First-principles data

With a hydrogen-like model (on r²SCAN's band mass), we obtain for the point defect O(N) in orthorhombic InMg2SbN4 (Pmn21) (remark: a hydrogen-like estimate) a defect's donor level by HSE06, below the conduction-band bottom of 0.03 eV and a defect's deepest level by HSE06, from the nearer band edge of 0.03 eV.